Simulation summary

We ran r²SCAN on Y2GeWO8 [I-4m2, no. 119] and found that its volume of the conventional unit cell (24 atoms) is 331.2 Å³. When NbTaTiN3 [C2, no. 5] is calculated with r²SCAN, the volume of the conventional unit cell is 124.1 Å³, the number of atoms in the cell is 12 and the volume per atom is 10.34 Å³. When SnCdGeO5 [C2/c, no. 15] is calculated with r²SCAN, the volume of the conventional unit cell (32 atoms) is 409.9 Å³. When B3As2Sb [P3m1, no. 156] is calculated with GGA-PBEsol, the volume of the conventional unit cell is 90.40 Å³ and the number of atoms in the cell is 6. We ran GGA-PBEsol on Al2Co2Ti [I4/mmm, no. 139] and found that its volume of the conventional unit cell is 129.9 Å³ and its number of formula units Z is 2. We ran r²SCAN on Ga2Pd3Y [P6/mmm, no. 191] and found that its volume of the conventional unit cell (Z = 1) is 104.9 Å³ and its volume per atom is 17.48 Å³. We ran Stillinger-Weber (force field) on ZnCdSeTe [R3m, no. 160] and found that its volume of the conventional unit cell (hexagonal axes, 12 atoms) is 336.9 Å³. When VTiMg2N4 [R-3m, no. 166] is calculated with r²SCAN, the volume of the conventional unit cell (hexagonal axes) is 228.0 Å³, the number of formula units Z is 3 and the volume per atom is 9.500 Å³. We ran r²SCAN on YNiRhGa2 [I-4m2] and found that its volume of the conventional unit cell (Z = 2) is 168.4 Å³ and its volume per atom is 16.84 Å³. When Pt3U [P6_3/mmc, no. 194] is calculated with r²SCAN, the volume of the conventional unit cell (Z = 2) is 142.6 Å³ and the volume per atom is 17.83 Å³. We ran PET-OMat-S (machine-learned potential) on CdSiAsN [I2_12_12_1, no. 24] and found that its volume of the conventional unit cell is 291.3 Å³ and its number of formula units Z is 4. We ran GGA-PBE on GeBiSbS4 [I-4m2, no. 119] and found that its volume of the conventional unit cell (14 atoms) is 342.5 Å³. When MoNbTiN3 [R3, no. 146] is calculated with r²SCAN, the volume of the conventional unit cell (hexagonal axes) is 182.3 Å³ and the number of atoms in the cell is 18. When antifluorite Na2S [Fm-3m] is calculated with MACE-MPA-0+D3(BJ) (machine-learned potential), the volume of the conventional unit cell (12 atoms) is 270.4 Å³. When MgCu2-type V2Zr is calculated with GGA-PBEsol, the volume of the conventional unit cell is 382.1 Å³ and the number of formula units Z is 8. When Al4Ga3Ba2Ge [P-4m2, no. 115] is calculated with r²SCAN, the volume of the conventional unit cell is 227.6 Å³ and the number of formula units Z is 1.